Calculated properties

When scheelite-type CaMoO4 (space group I41/a) is calculated with revTPSS, the compression modulus is 78 GPa. In the lab, it shows a bulk modulus of 81.5 GPa (scheelite, 298 K, isothermal, K' fixed at 4, high-pressure X-ray diffraction).